When Rb₂FeSnBr₆ (Immm) is calculated with r²SCAN+U+rVV10, the magnitude of the Fe spin magnetic moment with spin-orbit coupling is 3.59 μ_B. When Cs₂CaPuBr₆ (Fm3̄m) is calculated with r²SCAN+U, the magnitude of the Pu spin magnetic moment with spin-orbit coupling is 5.40 μ_B and the net spin moment μS from a spin-orbit calculation is 5.87 μB per formula unit. We ran r²SCAN+U on CeU₂O₆ (Immm) and found that its magnitude of the Ce spin magnetic moment with spin-orbit coupling is 0.46 μ_B, its magnitude of the U spin magnetic moment with spin-orbit coupling is 1.44 μ_B and its net spin moment μS from a spin-orbit calculation is 3.78 μB per formula unit. When Li3TlU2Se6 (C2/m) is calculated with r²SCAN+rVV10, the magnitude of the U spin magnetic moment with spin-orbit coupling is 1.82 μ_B and the net spin moment μS from a spin-orbit calculation is 3.76 μB per formula unit. We ran r2SCAN meta-GGA on Sc6CoIr5 (Cmmm) and found that its magnitude of the Co spin magnetic moment with spin-orbit coupling is 1.36 μ_B and its net spin moment μS from a spin-orbit calculation is 0.30 μB per formula unit. When Gd₃Te₂Se₂ (C2/m) is calculated with r²SCAN+rVV10, the magnitude of the Gd spin magnetic moment with spin-orbit coupling is 7.01 μ_B. When TlCuBr5 (C2/c) is calculated with r²SCAN+U+rVV10, the magnitude of the Cu spin magnetic moment with spin-orbit coupling is 0.33 μ_B. When RbGdHgSe₃ (Cmcm) is calculated with r²SCAN+rVV10, the magnitude of the Gd spin magnetic moment with spin-orbit coupling is 6.96 μ_B. When Sr2CuTaO6 (Fm-3m) is calculated with r2SCAN meta-GGA, the magnitude of the Cu spin magnetic moment with spin-orbit coupling is 1.03 μ_B. We ran r2SCAN meta-GGA on ZrCoPt₂ (P4/mmm) and found that its magnitude of the Co spin magnetic moment with spin-orbit coupling is 1.62 μ_B. We ran r²SCAN+rVV10 on RbGdAgTe₃ (Cmcm) and found that its magnitude of the Gd spin magnetic moment with spin-orbit coupling is 7.01 μ_B and its net spin moment μS from a spin-orbit calculation is 6.79 μB per formula unit. We ran r²SCAN+rVV10 on Rb₄Ac₃PuS₈ (R3̄m) and found that its magnitude of the Pu spin magnetic moment with spin-orbit coupling is 4.61 μ_B and its net spin moment μS from a spin-orbit calculation is 4.85 μB per formula unit.